Crystal & Symmetry & Method & Result \\
\hline
monoclinic CsHfNaTe₃ & #15 & r²SCAN & volume of the conventional unit cell 946.6 Å³; number of atoms in the cell 24 \\
cubic PPtSc & #216 & sX-LDA & volume of the conventional unit cell 210.3 Å³; number of formula units Z 4; volume per atom 17.52 Å³ \\